DFT results

KRbS (Pnma, orthorhombic), phosphorus substituting for sulfur (P_S)
functional: r2SCAN+rVV10 with HSE06 band edges
PL band width W(300 K) for hole capture by the -1 state: 0.39 eV

KNaLaNbO5 (P4/nmm), K vacancy
functional: r2SCAN with HSE06 band edges
remark: further charges may be stable
300 K emission peak width (FWHM) for capture of a CBM electron by the 0 charge state: 0.78 eV

BaPd2S4 (P21/m, monoclinic), fluorine substituting for sulfur (F_S), Wyck. 2e, frac. coords [0.8, 0.25, 0.51]
functional: r2SCAN with HSE06 band edges
PL band width W(300 K) for hole capture by the -1 state: 0.32 eV

α-PbO2-type magnesium difluoride, missing fluorine atom (V_F)
functional: r2SCAN with HSE06 band edges
PL band width W(300 K) for hole capture by the 0 state: 0.89 eV

Ca2Zr3O8 (C2/m), interstitial Ca
functional: r2SCAN with HSE06 band edges
remark: further charges may be stable
PL band width W(300 K) for hole capture by the +1 state: 0.67 eV

ZnTe (F-43m), interstitial W
functional: HSE06 hybrid DFT
300 K emission peak width (FWHM) for capture of a CBM electron by the +2 charge state: 0.22 eV

Al4TiO8 (C2/m), Ga on Ti's site
functional: r2SCAN with HSE06 band edges
remark: further charges may be stable
300 K emission peak width (FWHM) for capture of a CBM electron by the 0 charge state: 0.76 eV

defect chalcopyrite HgAl2Se4 (I-4), Se on Al's site, site 2b at 0 0 0.5
functional: r2SCAN with HSE06 band edges
remark: further charges may be stable
PL band width W(300 K) for hole capture by the 0 state: 0.42 eV